Calculated properties

hexagonal intermetallic Ca4Mg3 (#191); r²SCAN; states at the Fermi level: 0.84 per eV per atom
SrPtSb2 (P21/m); r²SCAN+rVV10; states at the Fermi level: 0.30 per eV per atom